Computed values

PBE0 predicts that Lu5B3O12 in P63/m has a net magnetization of 0.00 μ_B/atom.
r²SCAN predicts that hexagonal Ag2O in P-3m1 (remark: the magnetic order is undecided) has a net magnetization of 0.12 μ_B/atom.
r2SCAN+rVV10 predicts that CoMnSe₂ in Pc has a net magnetization of 0.00 μ_B/atom.
r2SCAN+rVV10 gives LiSrPo₃ in C222₁ a net magnetization of 0.00 μ_B/atom.